Simulation summary

crystal & space group & theory & remark & surface energy γ [J/m²] \\
\hline
(2 0 -1) Ag$_2$HgSe$_2$SnTe$_2$ surface & No. 5 & r2SCAN+rVV10 & perhaps lowered by a distortion & 0.37 \\